DFT-r2SCAN gives RhVTaTi in F-43m a unit-cell volume (Z = 4) of 241.4 Å³.
DFT-r2SCAN gives GaTlLi2O4 in I-42m a unit-cell volume (16 atoms) of 190.1 Å³.
PET-MAD-S 1.6 (machine-learned potential) gives Rb2ZnBr4 in I4/mmm a unit-cell volume of 468.4 Å³, a number of atoms in the cell of 14 and a volume per atom of 33.46 Å³.
DFT-PBEsol predicts that Ge2Sb2SeSTe3 in Cm has a unit-cell volume of 502.0 Å³ and a number of formula units Z of 2.
DFT-PBE gives cubic Li3Bi in Fm-3m a unit-cell volume of 304.8 Å³ and a number of atoms in the cell of 16.
SG4 gives Al8Cd in I4/mmm a unit-cell volume (18 atoms) of 303.1 Å³.
DFT-r2SCAN gives HfIn2O5 in Pnma a unit-cell volume of 408.0 Å³, a number of atoms in the cell of 32 and a volume per atom of 12.75 Å³.
DFT-r2SCAN gives Ag3Sc3NpS8 in R-3m a unit-cell volume (hexagonal axes, Z = 3) of 938.7 Å³ and a volume per atom of 20.86 Å³.
DFT-r2SCAN gives Fe5Pb2O9 in P-3m1 a unit-cell volume of 226.1 Å³, a number of atoms in the cell of 16 and a volume per atom of 14.13 Å³.
r²SCAN+rVV10 gives Na2SrAg2Sb2 in R-3m a unit-cell volume (hexagonal axes) of 548.3 Å³ and a number of atoms in the cell of 21.
DFT-r2SCAN gives VRu2 in Immm a unit-cell volume of 80.99 Å³ and a number of atoms in the cell of 6.
DFT-PBE gives Ge9C in Imm2 a unit-cell volume of 427.4 Å³, a number of atoms in the cell of 20 and a volume per atom of 21.37 Å³.